Simulation summary

r2SCAN with HSE06 band edges gives interstitial H in Be2PN3 (space group Cmc21) a (+1/-1) CTL above the VBM of 4.04 eV and a (+1/-1) CTL below the CBM of 2.28 eV. r2SCAN gives B on Ge's site next to B on Si's site in zinc-blende SiGe (space group F-43m) (an ordered alloy) (remark: at or just beyond a band edge in HSE06) a (0/-2) CTL above the VBM of -0.13 eV. HSE06 gives the S self-interstitial (S$_\text{i}$) in calcium yttrium sulfide CaY$_{2}$S$_{4}$ (space group Pnma, No. 62) (remark: further charges may be stable) a (0/-2) CTL above the VBM of 2.20 eV and a (0/-2) CTL below the CBM of 0.26 eV. HSE06 predicts that substitutional As on the Se site (As$_\text{Se}$) in cristobalite-like germanium(IV) selenide (space group I$\bar{4}$2d, No. 122) has a (+1/0) CTL above the VBM of 0.45 eV, a (+1/0) CTL below the CBM of 2.01 eV, a (0/-1) CTL above the VBM of 1.38 eV and a (0/-1) CTL below the CBM of 1.08 eV. HSE06 predicts that an Er vacancy (V$_\text{Er}$) in potassium erbium scandium oxide K$_{4}$Er$_{3}$ScO$_{8}$ (space group R$\bar{3}$m, No. 166) (remark: 4f levels left out) has a (-2/-3) CTL above the VBM of 1.58 eV and a (-2/-3) CTL below the CBM of 3.92 eV. r2SCAN predicts that C on Si's site next to a vacancy of N in β-Si3N4 (space group P63/m) (remark: C_Si–v_N(-3) can rearrange into a lower defect; C_Si–v_N can rearrange into a lower defect) has a (-2/-3) CTL above the VBM of 4.25 eV. r2SCAN+rVV10 with HSE06 band edges predicts that substitutional La on the Pb site (La$_\text{Pb}$) in rock salt lead monoselenide (space group Fm$\bar{3}$m, No. 225) (remark: further charges may be stable) has a (+1/0) CTL above the VBM of 0.72 eV and a (+1/0) CTL below the CBM of 0.00 eV. r2SCAN with HSE06 band edges gives an In-on-Si antisite (In$_\text{Si}$) in thortveitite-type indium pyrosilicate a (+1/0) CTL above the VBM of 0.32 eV, a (+1/0) CTL below the CBM of 4.39 eV, a (0/-1) CTL above the VBM of 1.46 eV and a (0/-1) CTL below the CBM of 3.25 eV. r2SCAN+rVV10 with HSE06 band edges predicts that a S-on-Ge antisite (S$_\text{Ge}$) in GeSiS$_{3}$ (space group P2$_{1}$/c, No. 14) (remark: further charges may be stable) has a (+2/0) CTL above the VBM of 0.10 eV, a (+2/0) CTL below the CBM of 2.80 eV, a (0/-4) CTL above the VBM of 1.64 eV and a (0/-4) CTL below the CBM of 1.26 eV. HSE06 gives substitutional vanadium on the Hf site in polar orthorhombic hafnium(IV) oxide (space group Pca2$_{1}$, No. 29) a (+1/0) CTL above the VBM of 1.62 eV, a (+1/0) CTL below the CBM of 4.46 eV, a (0/-1) CTL above the VBM of 2.34 eV, a (0/-1) CTL below the CBM of 3.75 eV, a (-1/-2) CTL above the VBM of 4.37 eV and a (-1/-2) CTL below the CBM of 1.71 eV. r2SCAN with HSE06 band edges gives a Sn-on-Cu antisite (Sn$_\text{Cu}$) in kiddcreekite Cu$_{6}$SnWS$_{8}$ (remark: further charges may be stable) a (+1/0) CTL above the VBM of 1.55 eV and a (+1/0) CTL below the CBM of 0.05 eV. HSE06 predicts that the S self-interstitial (S$_\text{i}$) in silver tantalum sulfide Ag$_{3}$TaS$_{4}$ (space group P$\bar{4}$3m, No. 215) (remark: further charges may be stable) has a (0/-2) CTL above the VBM of 2.53 eV and a (0/-2) CTL below the CBM of 0.25 eV. r2SCAN predicts that interstitial H in amorphous La2Si2O7 (mean over sites) (remark: the same calculation in HSE06 failed its lab check; a learned potential made the glass) has a (+1/0) CTL above the VBM of 4.20 eV, a (0/-1) CTL above the VBM of 1.67 eV and a (+1/-1) CTL above the VBM of 2.93 eV. PBE0 predicts that Ga on Zr's site in monoclinic ZrO2 (space group P21/c) (remark: the host may rearrange around Ga_Zr(+1); the host may rearrange around Ga_Zr(+2)) has a (+2/+1) CTL above the VBM of 0.63 eV. HSE06 gives substitutional F on the N site (F$_\text{N}$) in α-gallium mononitride a (+2/0) CTL above the VBM of 2.68 eV and a (+2/0) CTL below the CBM of 0.51 eV. r2SCAN with HSE06 band edges predicts that an O vacancy (V$_\text{O}$) in olivine dimagnesium silicate (Wyckoff 8d, x = 0.16, y = 0.53, z = 0.28) (remark: further charges may be stable) has a (+2/+1) CTL above the VBM of 3.23 eV, a (+2/+1) CTL below the CBM of 3.46 eV, a (+1/0) CTL above the VBM of 3.28 eV and a (+1/0) CTL below the CBM of 3.42 eV. r2SCAN with HSE06 band edges predicts that the O self-interstitial (O$_\text{i}$) in TiGeO$_{4}$ (space group P2$_{1}$/c, No. 14) (remark: further charges may be stable) has a (0/-2) CTL above the VBM of 2.00 eV and a (0/-2) CTL below the CBM of 1.22 eV. r2SCAN gives H on O's site in amorphous Nb2O5 (mean over sites) (remark: the same calculation in HSE06 failed its lab check; a learned potential made the glass) a (+1/0) CTL above the VBM of 3.16 eV, a (0/-1) CTL above the VBM of 3.01 eV and a (+1/-1) CTL above the VBM of 3.05 eV. r2SCAN+rVV10 with HSE06 band edges gives substitutional Se on the I site (Se$_\text{I}$) in alpha-zirconium(II) iodide (space group P2$_{1}$/m, No. 11) (site multiplicity 2, Wyckoff letter e, coordinates 0.95 0.25 0.65) a (0/-1) CTL above the VBM of 0.58 eV and a (0/-1) CTL below the CBM of 0.08 eV. HSE06 gives a Br vacancy (V$_\text{Br}$) in GaPoBr (space group P2$_{1}$/c, No. 14) a (+1/0) CTL above the VBM of 1.26 eV, a (+1/0) CTL below the CBM of 0.93 eV, a (0/-1) CTL above the VBM of 1.27 eV and a (0/-1) CTL below the CBM of 0.93 eV. r2SCAN with HSE06 band edges predicts that Al vacancy in Ti2Ni2AlBi (space group I-42d) has a (+3/+2) CTL above the VBM of 0.22 eV, a (+3/+2) CTL below the CBM of 0.44 eV, a (+2/+1) CTL above the VBM of 0.30 eV, a (+2/+1) CTL below the CBM of 0.36 eV, a (+1/0) CTL above the VBM of 0.40 eV and a (+1/0) CTL below the CBM of 0.26 eV. r2SCAN+rVV10 with HSE06 band edges gives a Bi vacancy (V$_\text{Bi}$) in calcium bismuth fluoride Ca$_{5}$Bi$_{3}$F (space group I4/mcm, No. 140) (8h position, fractional coordinates 0.34, 0.84, 0) (remark: further charges may be stable) a (+2/+1) CTL above the VBM of 0.05 eV, a (+2/+1) CTL below the CBM of 0.38 eV, a (+1/0) CTL above the VBM of 0.42 eV and a (+1/0) CTL below the CBM of 0.01 eV. r2SCAN+rVV10 with HSE06 band edges gives substitutional Al on the Sn site (Al$_\text{Sn}$) in zinc tin selenide Zn$_{2}$SnSe$_{4}$ (space group I$\bar{4}$, No. 82) (remark: further charges may be stable) a (0/-1) CTL above the VBM of 0.33 eV and a (0/-1) CTL below the CBM of 1.45 eV. r2SCAN with HSE06 band edges gives an In-on-Sr antisite (In$_\text{Sr}$) in double perovskite Sr$_{2}$InTaO$_{6}$ a (+1/-1) CTL above the VBM of 3.45 eV and a (+1/-1) CTL below the CBM of 2.39 eV.